{"compound": "rhodium dioxide on gallium arsenide (001)", "method": "r2SCAN meta-GGA", "interface energy E_int [J/m^2]": -1.96}
{"compound": "Ag on InAlP2(001)", "method": "r2SCAN meta-GGA", "interface energy E_int [J/m^2]": 0.81}
{"compound": "HfRh on AlGaN2(10-10)", "method": "r2SCAN meta-GGA", "interface energy E_int [J/m^2]": 0.07}
{"compound": "NiBi2 on aluminum nitride (000-1)", "method": "r2SCAN meta-GGA", "interface energy E_int [J/m^2]": 2.15}
{"compound": "titanium nitride on germanium(111)", "method": "r2SCAN meta-GGA", "interface energy E_int [J/m^2]": 1.79}
{"compound": "Ca5Si3 on silicon(111), with Te segregated at the interface", "method": "r2SCAN meta-GGA", "interface energy E_int [J/m^2]": -0.33}
{"compound": "titanium hydride on 6H-SiC(000-1)", "method": "r2SCAN meta-GGA", "interface energy E_int [J/m^2]": 0.67}
{"compound": "ditungsten boride on 4H-SiC(0001)", "method": "r2SCAN meta-GGA", "interface energy E_int [J/m^2]": 2.83}
{"compound": "Zr3Si2 on cadmium selenide (000-1)", "method": "r2SCAN meta-GGA", "interface energy E_int [J/m^2]": -0.27}
{"compound": "lanthanum monotelluride on gallium nitride (000-1)", "method": "r2SCAN meta-GGA", "interface energy E_int [J/m^2]": 1.20}
{"compound": "scandium monosilicide on c-BN(001)", "method": "r2SCAN meta-GGA", "interface energy E_int [J/m^2]": 1.60}
{"compound": "hafnium monosilicide on silicon(110), with Er segregated at the interface", "method": "r2SCAN meta-GGA", "interface energy E_int [J/m^2]": 0.63}
{"compound": "Y3Ge5 on Ga2AsSb(001)", "method": "r2SCAN meta-GGA", "interface energy E_int [J/m^2]": -0.06}
{"compound": "ditantalum silicide on silicon(001), with C segregated at the interface", "method": "r2SCAN meta-GGA", "interface energy E_int [J/m^2]": 1.53}
{"compound": "ZrNi2Si2 on AlGaN2(10-10)", "method": "r2SCAN meta-GGA", "interface energy E_int [J/m^2]": 1.72}
{"compound": "WIr3 on Ga2AsP(001)", "method": "r2SCAN meta-GGA", "interface energy E_int [J/m^2]": 1.39}
{"compound": "dihafnium silicide on β-Ga2O3(001)", "method": "r2SCAN meta-GGA", "interface energy E_int [J/m^2]": -1.91}
{"compound": "tantalum disilicide on silicon(111), with P segregated at the interface", "method": "r2SCAN meta-GGA", "interface energy E_int [J/m^2]": 1.61}
{"compound": "diplatinum silicide on silicon(001), with Er segregated at the interface", "method": "r2SCAN meta-GGA", "interface energy E_int [J/m^2]": 0.20}
{"compound": "IrGe on indium phosphide (110)", "method": "r2SCAN meta-GGA", "interface energy E_int [J/m^2]": 0.826}
{"compound": "vanadium monoboride on O-terminated diamond(001)", "method": "r2SCAN meta-GGA", "interface energy E_int [J/m^2]": -2.43}
{"compound": "dinickel boride on 4H-SiC(0001)", "method": "r2SCAN meta-GGA", "interface energy E_int [J/m^2]": 1.77}
{"compound": "PtIn2 on AlAs(001)", "method": "r2SCAN meta-GGA", "interface energy E_int [J/m^2]": 1.03}
{"compound": "erbium monosilicide on SiGe(001)", "method": "r2SCAN meta-GGA", "interface energy E_int [J/m^2]": 0.94}
{"compound": "Au2Ga on boron phosphide (001)", "method": "r2SCAN meta-GGA", "interface energy E_int [J/m^2]": 0.73}
{"compound": "HfMo2 on 6H-SiC(000-1)", "method": "r2SCAN meta-GGA", "interface energy E_int [J/m^2]": 0.57}
{"compound": "iridium oxide on InAlP2(110)", "method": "r2SCAN meta-GGA", "interface energy E_int [J/m^2]": -4.42}
{"compound": "VPd3 on indium phosphide (110)", "method": "r2SCAN meta-GGA", "interface energy E_int [J/m^2]": -0.38}
{"compound": "ZrIr3 on AlGaAs2(001)", "method": "r2SCAN meta-GGA", "interface energy E_int [J/m^2]": 0.34}
{"compound": "Pd3P on InAlAs2(001)", "method": "r2SCAN meta-GGA", "interface energy E_int [J/m^2]": 0.54}
{"compound": "iridium on cadmium sulfide (0001)", "method": "r2SCAN meta-GGA", "interface energy E_int [J/m^2]": 1.46}
{"compound": "Rh2Sn on GaAs(001)", "method": "r2SCAN meta-GGA", "interface energy E_int [J/m^2]": 0.58}